Calculations on the (010) surface of CoPt6Ni5 [Cmmm] (11.4 Å film) with PET-OMat-S (machine-learned potential) yield a surface energy γ of 2.10 J m⁻².
With r2SCAN meta-GGA, we obtain for the BaSi6N8(110) surface [#44] (remark: may be polar) a surface energy γ of 2.51 J m⁻².
Calculations on the Sr2ZnAl7(111) surface [#99] with r2SCAN meta-GGA yield a surface energy γ of 0.97 J m⁻².
Calculations on the NaNb3O5F6(10-10) surface [#182] with r2SCAN meta-GGA yield a surface energy γ of 0.44 J m⁻².
With r2SCAN meta-GGA, we obtain for the FeAl(110) surface [#123] a surface energy γ of 1.80 J m⁻².
With r2SCAN+rVV10, we obtain for the (110) surface of Ag3Sn2Ge3P6 [I-43m] a surface energy γ of 1.01 J m⁻².
Calculations on the Ti2IrSi2(100) surface [#127] (6.1 Å film) with DFT (PBEsol) yield a surface energy γ of 2.45 J m⁻².
With r2SCAN meta-GGA, we obtain for the zinc blende BAs(331) surface (remark: may be polar) a surface energy γ of 1.90 J m⁻².
With r2SCAN+rVV10, we obtain for the (001) surface of RuSbS [P21/c] a surface energy γ of 1.43 J m⁻².
Calculations on the In2SnTe(113) surface [#115] with r2SCAN meta-GGA yield a surface energy γ of 0.42 J m⁻².
Calculations on the Zr3NbCu2(110) surface [#123] (9.3 Å film) with HSE06 hybrid DFT (remark: doubtful: it includes the strain energy of another functional's geometry) yield a surface energy γ of 1.69 J m⁻².
Calculations on the (131) surface of CaFe2O4 [Cmcm] with r2SCAN+U yield a surface energy γ of 1.06 J m⁻².
With r2SCAN meta-GGA, we obtain for the (100) surface of FeSi-type RuSi [P213] a surface energy γ of 2.27 J m⁻².
With r2SCAN meta-GGA, we obtain for the (010) surface of HfCrB4 [Cmmm] a surface energy γ of 2.73 J m⁻².
Calculations on the (172) surface of BeGa4S7 [Imm2] with r2SCAN meta-GGA yield a surface energy γ of 0.60 J m⁻².
With rev-vdW-DF2, we obtain for the Mg2ZnN2(110) surface [#139] (6.6 Å film) (remark: doubtful: it includes the strain energy of another functional's geometry) a surface energy γ of 0.78 J m⁻².
With r2SCAN+rVV10, we obtain for the (01-12) surface of Li4HgSn3F18 [R-3] a surface energy γ of 0.47 J m⁻².
Calculations on the CePtIn(10-10) surface [#189] (6.5 Å film) with HSE06 hybrid DFT (remark: doubtful: it includes the strain energy of another functional's geometry) yield a surface energy γ of 1.41 J m⁻².
Calculations on the Zr5O2N5(101) surface [#12] with r2SCAN meta-GGA yield a surface energy γ of 1.36 J m⁻².
Calculations on the In5NP3As(010) surface [#8] (4.0 Å film) with MS1 (remark: doubtful: it includes the strain energy of another functional's geometry) yield a surface energy γ of 0.48 J m⁻².
Calculations on the MnPd4Au3(213) surface [#139] with r2SCAN meta-GGA yield a surface energy γ of 1.46 J m⁻².
With r2SCAN meta-GGA, we obtain for the Mo3S4(01-12) surface [#148] (terminated by S over S and Mo) a surface energy γ of 0.58 J m⁻².
Calculations on the Ir3Co(100) surface [#44] (5.4 Å film) with DFT (PBEsol) yield a surface energy γ of 3.38 J m⁻².
Calculations on the beta-Nb2N(11-21) surface with r2SCAN meta-GGA yield a surface energy γ of 2.36 J m⁻².